Simulation summary

Crystal & Space group & Theory & Result \\
\hline
L12 ZnPt3 & Pm-3m & PET-OMat-S (machine-learned potential) & volume of the unit cell 60.58 Å³; number of formula units Z 1 \\
CoCu4 & C2/m & SevenNet-0 (machine-learned potential) & unit cell volume (Z = 2) 116.5 Å³ \\